Crystal	Space group	System	Theory	Remark	Result
Ti1.5V0.5O3	C2/c	disordered solid solution	r²SCAN+U	The cell didn't keep the structure that is given, since the atoms of one kind of site moved 0.10 Å together, so its values are those of a distorted form	volume 10.6 Å^3/atom
Ni(111)/cubic ZrO2(111) junction	-	-	r²SCAN+rVV10	-	shortest film–substrate distance 1.96 Å; interfacial dipole 0.799 eV
BeSiAsP	Cc	-	r2SCAN	-	me* 0.38 m₀
Na2Ti3Cl8	C2/m	-	r²SCAN+U	-	single-crystal elastic constant C11 41.0 GPa; single-crystal elastic constant C12 16.6 GPa; single-crystal elastic constant C13 14.9 GPa; single-crystal elastic constant C22 43.0 GPa; single-crystal elastic constant C23 14.9 GPa; single-crystal elastic constant C33 45.7 GPa
trigonal HfTaN	P3m1	-	r2SCAN	-	single-crystal elastic constant C11 438 GPa; single-crystal elastic constant C12 153 GPa; single-crystal elastic constant C13 137 GPa; single-crystal elastic constant C33 472 GPa; single-crystal elastic constant C44 136 GPa; single-crystal elastic constant C14 -46.6 GPa
tetragonal SiC	P42/mnm	-	r2SCAN	-	energy per atom referenced to the P63mc structure 84.09 meV atom⁻¹
triclinic V4O5F7	P1	-	r²SCAN+U	-	shortest V–O bond length 1.61 Å; shortest V–F bond length 1.89 Å
rhombohedral Na2InSbI6	R3	-	PBEsol	-	Debye characteristic temperature from elastic data 100.5 K
tetragonal GeS2	P42/nmc	-	r²SCAN+rVV10	-	mean Bader basin volume V_Bader of Ge 12.8 Å³; mean Bader basin volume V_Bader of S 26.8 Å³
hexagonal Lu3InN2	P63/mmc	-	PET-OMat-S (machine-learned potential)	-	formation energy from the elements -1.41 eV/atom
cubic Y6Mg23Pt	Fm-3m	-	r2SCAN	-	shortest Y–Pt bond length 2.81 Å; NN Mg–Mg separation 2.92 Å
tetragonal BaCuAsS4	I-4	-	r²SCAN+rVV10 and r²SCAN	-	dimensionless Fröhlich coupling strength for electrons 1.39; electron polaron binding energy 27 meV; electron polaron effective mass 0.78 m₀; Fröhlich coupling constant α for holes 1.95; Eb (hole polaron) 39 meV; m* (hole polaron) 1.7 m₀
RuAl(100)/CrN(100) stack	-	-	r²SCAN+rVV10 with HSE06 band edges	this method failed a lab check: a barrier's change between two metals on one substrate	Ec − EF at the interface 0.32 eV; EF − Ev at the interface 1.30 eV
tetragonal KMg4Bi3	P4/mmm	-	HSE06	-	calculated minimum direct band gap 0.919 eV
monoclinic Rb3FeS3	P21/c	-	r²SCAN+rVV10	-	one-dimensional r.m.s. amplitude of vibration of rubidium atoms at 298 K 0.173 Å; one-dimensional r.m.s. amplitude of vibration of iron atoms at 298 K 0.124 Å; one-dimensional r.m.s. amplitude of vibration of sulfur atoms at 298 K 0.147 Å
orthorhombic La2AgGaS5	Cmc21	at 300 K	r2SCAN	-	κL 0.99 W m-1 K-1; isotopically pure lattice thermal conductivity 1.0 W m-1 K-1; κL at 100 nm grain size 0.81 W m-1 K-1; phononic thermal diffusivity 0.57 mm²/s; CV per unit volume 1.74 MJ/(m³ K); heat-capacity-weighted relative anharmonic linewidth (% of phonon frequency) 5.1